Computed values

Q: What does r²SCAN give for Ru2ZrGa (#225)?
A: The density of states at the Fermi level is 0.89 per eV per atom.

Task: estimate the r²SCAN result for Ba2InRhO6 (Fm-3m).
Answer: density of states at the Fermi level 0.41 per eV per atom

Task: estimate the r²SCAN result for CaAu3Ga3 (#11).
Answer: density of states at the Fermi level 0.36 per eV per atom

Q: What does r²SCAN give for MgCr2Pd8 (#12)?
A: The density of states at the Fermi level is 0.78 per eV per atom.

Q: What does r²SCAN give for Sr2Mg2Zn (#15)?
A: The density of states at the Fermi level is 0.70 per eV per atom.

Q: What does r2SCAN+rVV10 give for Y2PdTe (Cmcm)?
A: The density of states at the Fermi level is 0.71 per eV per atom.

Q: What does r²SCAN give for Ag4AuF5 (#71)?
A: The density of states at the Fermi level is 0.087 per eV per atom.

Task: estimate the r²SCAN result for LaZn2Al2 (#139).
Answer: density of states at the Fermi level 0.30 per eV per atom